Calculated properties

According to r2SCAN+rVV10 with HSE06 band edges, CaZn₂As₂(10-11) covered by Sr₂Si(001) has a valence offset (film less substrate) of 0.328 eV and a conduction offset (film less substrate) of -0.0937 eV.

At the r2SCAN+rVV10 with HSE06 band edges level, SrN₆(113) covered by SrCaSi(100) shows a valence offset (film less substrate) of 4.51 eV and a conduction offset (film less substrate) of 0.433 eV.

At the r2SCAN+rVV10 with HSE06 band edges level, BaZnOS(010) covered by RbSmS₂(10-14) (remark: 4f levels left out) shows a valence offset (film less substrate) of 0.41 eV and a conduction offset (film less substrate) of 0.12 eV.

At the r2SCAN+rVV10 with HSE06 band edges level, Pn-3m Cu2O(110) on Fd-3m ZnAl2O4(110) shows a valence offset (film less substrate) of 2.82 eV and a conduction offset (film less substrate) of -1.27 eV.

According to r2SCAN+rVV10 with HSE06 band edges, I4/mmm Pr2O2Te(103) on Fm-3m Mg2Ge(111) (remark: 4f levels left out) has a valence offset (film less substrate) of -1.44 eV and a conduction offset (film less substrate) of 0.39 eV.

At the r2SCAN+rVV10 with HSE06 band edges level, AgCd₂GaS₄(110) covered by hexagonal GaN(10-10) shows a valence offset (film less substrate) of -0.634 eV and a conduction offset (film less substrate) of 0.340 eV.

According to r2SCAN+rVV10 with HSE06 band edges, AlGaAs₂(100) [zincblende (110)] covered by InSe(0001) (P6₃/mmc) has a valence offset (film less substrate) of -0.26 eV and a conduction offset (film less substrate) of -0.89 eV.

According to r2SCAN+rVV10 with HSE06 band edges, KNbO₃(010) covered by CaHBr(001) has a valence offset (film less substrate) of 1.74 eV and a conduction offset (film less substrate) of 3.61 eV.